compound, symmetry, theory, computed optical gap by G0W0 and the Bethe-Salpeter equation [eV], energy of the lowest direct exciton by G0W0 and the Bethe-Salpeter equation [eV], computed binding energy of the exciton that the optical gap counts [eV]
CsMgAsO₄, "P2₁/c, No. 14", G0W0 with the Bethe-Salpeter equation (from r2SCAN), 6.14, 6.21, 1.16
Rb2Li2SnO4, P-1, G0W0 with the Bethe-Salpeter equation (from r2SCAN), 4.29, 4.30, 1.00
LuHBr₂, "P6₃/mmc, No. 194", G0W0 with the Bethe-Salpeter equation (from r2SCAN), 5.17, 5.22, 0.42
RbCl3, I4/mcm, G0W0 with the Bethe-Salpeter equation (from r2SCAN), 3.04, 3.04, 2.05
RbAlMo₂O₈, "P-3, No. 147", G0W0 with the Bethe-Salpeter equation (from r2SCAN), 4.44, 4.45, 2.55